DFT results

* BaTiSe3 (C2/m): r2SCAN+rVV10 cell volume V (Z = 4) 517.4 Å³
* Be2Zr (P6/mmm): HISS cell volume V (3 atoms) 40.59 Å³
* ordered Sc0.5Al0.5N (R-3m): PBEsol cell volume V (hexagonal axes) 233.8 Å³, number of atoms in the cell 24
* In3Ga3STe5 (Cm): PET-OMat-S+D3(BJ) (machine-learned potential) cell volume V (Z = 2) 731.7 Å³
* W2CSi (P-6m2): PET-MAD-S 1.6 (machine-learned potential) cell volume V (Z = 1) 50.00 Å³, volume per atom 12.50 Å³
* Ge7S6Te (R-3m): PBEsol cell volume V (hexagonal axes) 835.6 Å³, number of formula units Z 3
* Ga2AlSb3 (Cmc21): PBEsol cell volume V 689.0 Å³, number of formula units Z 4, volume per atom 28.71 Å³
* YHfAu2Ge2 (P-3m1): r²SCAN (remark: doubtful: it relaxed to a cell whose proportions differ from the given one's by over 8%) cell volume V (Z = 1) 119.9 Å³, volume per atom 19.98 Å³